Calculated properties

We ran harmonic phonons (r2SCAN+U, with PBEsol+U's Born charges) on orthorhombic CrF6Li3 and found that its ratio of the lowest phonon gap's upper edge to its lower (1 if there is no gap) by r2SCAN+U is 1, its zero-point energy by r2SCAN+U is 60.8 meV per atom, its vibrational entropy at 298 K by r2SCAN+U is 194 J/(mol K) and its harmonic heat capacity at 298 K by r2SCAN+U is 200 J/(mol K).
When MgMo2O4 in Fd-3m, cubic is calculated with harmonic phonons (r2SCAN+U, with PBEsol+U's Born charges), the ratio of the lowest phonon gap's upper edge to its lower (1 if there is no gap) by r2SCAN+U is 1.06, the zero-point energy by r2SCAN+U is 68.8 meV per atom, the vibrational entropy at 298 K by r2SCAN+U is 121.1 J/(mol K) and the harmonic heat capacity at 298 K by r2SCAN+U is 131.6 J/(mol K).
When Ni2Si(P2O7)2 in C2/c is calculated with harmonic phonons (r2SCAN+U, with PBEsol+U's Born charges), the ratio of the lowest phonon gap's upper edge to its lower (1 if there is no gap) by r2SCAN+U is 1.01, the zero-point energy by r2SCAN+U is 99.3 meV per atom, the vibrational entropy at 298 K by r2SCAN+U is 317 J/(mol K) and the harmonic heat capacity at 298 K by r2SCAN+U is 326 J/(mol K).
When ZnPt3O6 in Cmmm (element: Zn) is calculated with r2SCAN+U, harmonic, the ratio of the lowest phonon gap's upper edge to its lower (1 if there is no gap) by r2SCAN+U is 1.03, the zero-point energy by r2SCAN+U is 72.5 meV per atom, the vibrational entropy at 298 K by r2SCAN+U is 186 J/(mol K), the mean frequency of Zn's vibrations by r2SCAN+U is 138 cm⁻¹, the mean force constant of Zn by r2SCAN+U is 82 N/m and the root-mean-square displacement of Zn along one axis at 0 K by r2SCAN+U is 0.0457 Å.
We ran r2SCAN+U, harmonic on CuLiO2 in I4_1/amd, tetragonal and found that its ratio of the lowest phonon gap's upper edge to its lower (1 if there is no gap) by r2SCAN+U is 1, its zero-point energy by r2SCAN+U is 67.7 meV per atom, its vibrational entropy at 298 K by r2SCAN+U is 64.0 J/(mol K) and its harmonic heat capacity per volume at 298 K by r2SCAN+U is 3.81 MJ/(m³·K).